With DFT-HSE06, we obtain for VTaCa₂O₆ (P-1, no. 2) a magnitude of the largest V magnetic moment within atomic spheres of 1.52 Bohr magnetons.